DFT results

Formula & Space group & Method & Result \\
\hline
calcium metaniobate & C2/m & r2SCAN & rms displacement at 298 K (O, a) 0.091 Å; rms displacement at 298 K (O, b) 0.093 Å; rms displacement at 298 K (O, c) 0.093 Å \\
Bi$_{2}$(SeO$_{4}$)(TeO$_{3}$)$_{2}$ & C2/c & r2SCAN & rms displacement at 298 K (Bi, a) 0.122 Å; rms displacement at 298 K (Bi, b) 0.107 Å; rms displacement at 298 K (Bi, c) 0.100 Å; rms displacement at 298 K (Te, a) 0.097 Å; rms displacement at 298 K (Te, b) 0.113 Å; rms displacement at 298 K (Te, c) 0.098 Å \\
rubidium tetrabromoaurate & P2$_{1}$/c & r2SCAN+rVV10 & rms displacement at 298 K (Rb, a) 0.214 Å; rms displacement at 298 K (Rb, b) 0.183 Å; rms displacement at 298 K (Rb, c) 0.188 Å; rms displacement at 298 K (Au, a) 0.156 Å; rms displacement at 298 K (Au, b) 0.142 Å; rms displacement at 298 K (Au, c) 0.139 Å \\
TlPrTe$_{2}$ & R$\bar{3}$m & r2SCAN+rVV10 & rms displacement at 298 K (Tl, c) 0.146 Å; rms displacement at 298 K (Tl, perpendicular to c) 0.153 Å; rms displacement at 298 K (Pr, c) 0.116 Å; rms displacement at 298 K (Pr, perpendicular to c) 0.094 Å; rms displacement at 298 K (Te, c) 0.108 Å; rms displacement at 298 K (Te, perpendicular to c) 0.103 Å \\
M-LiTa$_{3}$O$_{8}$ & - & r2SCAN & rms displacement at 298 K (O, a) 0.081 Å; rms displacement at 298 K (O, b) 0.080 Å; rms displacement at 298 K (O, c) 0.079 Å \\
Sc$_{6}$Sn$_{2}$O & P$\bar{3}$m1 & r2SCAN & rms displacement at 298 K (Sc, c) 0.083 Å; rms displacement at 298 K (Sc, perpendicular to c) 0.085 Å; rms displacement at 298 K (Sn, c) 0.081 Å; rms displacement at 298 K (Sn, perpendicular to c) 0.078 Å; rms displacement at 298 K (O, c) 0.079 Å; rms displacement at 298 K (O, perpendicular to c) 0.085 Å \\
CaCrTi(PO$_{4}$)$_{3}$ & R3c & r2SCAN+U & rms displacement at 298 K (P, c) 0.068 Å; rms displacement at 298 K (P, perpendicular to c) 0.061 Å; rms displacement at 298 K (O, c) 0.098 Å; rms displacement at 298 K (O, perpendicular to c) 0.105 Å \\
PdH$_{2}$S$_{4}$O$_{14}$ & P2$_{1}$/c & r2SCAN+rVV10 & rms displacement at 298 K (Pd, a) 0.113 Å; rms displacement at 298 K (Pd, b) 0.104 Å; rms displacement at 298 K (Pd, c) 0.108 Å; rms displacement at 298 K (H, a) 0.148 Å; rms displacement at 298 K (H, b) 0.184 Å; rms displacement at 298 K (H, c) 0.205 Å \\
tetragonal triiron boride & I$\bar{4}$ & r2SCAN & rms displacement at 298 K (Fe, c) 0.064 Å; rms displacement at 298 K (Fe, perpendicular to c) 0.067 Å; rms displacement at 298 K (B, c) 0.077 Å; rms displacement at 298 K (B, perpendicular to c) 0.078 Å \\
NaAcS$_{2}$ & I4$_{1}$/amd & r2SCAN+rVV10 & rms displacement at 298 K (Na, c) 0.206 Å; rms displacement at 298 K (Na, perpendicular to c) 0.135 Å; rms displacement at 298 K (Ac, c) 0.098 Å; rms displacement at 298 K (Ac, perpendicular to c) 0.087 Å; rms displacement at 298 K (S, c) 0.113 Å; rms displacement at 298 K (S, perpendicular to c) 0.107 Å \\
copper(I) sulfide & P4$_{3}$2$_{1}$2 & r2SCAN & rms displacement at 298 K (Cu, c) 0.120 Å; rms displacement at 298 K (Cu, perpendicular to c) 0.114 Å; rms displacement at 298 K (S, c) 0.098 Å; rms displacement at 298 K (S, perpendicular to c) 0.093 Å \\
GdCoGa$_{2}$ & Cmmm & r2SCAN & rms displacement at 298 K (Ga, a) 0.079 Å; rms displacement at 298 K (Ga, b) 0.080 Å; rms displacement at 298 K (Ga, c) 0.099 Å \\
strontium copper tetrasilicate & P4/ncc & r2SCAN & rms displacement at 298 K (Sr, c) 0.089 Å; rms displacement at 298 K (Sr, perpendicular to c) 0.096 Å; rms displacement at 298 K (Cu, c) 0.105 Å; rms displacement at 298 K (Cu, perpendicular to c) 0.068 Å; rms displacement at 298 K (Si, c) 0.090 Å; rms displacement at 298 K (Si, perpendicular to c) 0.074 Å \\
Ba2Zr6BCl17 & I4/m & r2SCAN+rVV10 & rms displacement at 298 K (Cl, c) 0.127 Å; rms displacement at 298 K (Cl, perpendicular to c) 0.137 Å \\
V$_{3}$OF$_{5}$ & C2/m & r2SCAN+U & rms displacement at 298 K (F, a) 0.099 Å; rms displacement at 298 K (F, b) 0.114 Å; rms displacement at 298 K (F, c) 0.104 Å \\
Ba$_{3}$Ag$_{2}$S$_{4}$ & C2/m & r2SCAN+rVV10 & rms displacement at 298 K (Ag, a) 0.150 Å; rms displacement at 298 K (Ag, b) 0.150 Å; rms displacement at 298 K (Ag, c) 0.119 Å; rms displacement at 298 K (Ba, a) 0.106 Å; rms displacement at 298 K (Ba, b) 0.101 Å; rms displacement at 298 K (Ba, c) 0.107 Å \\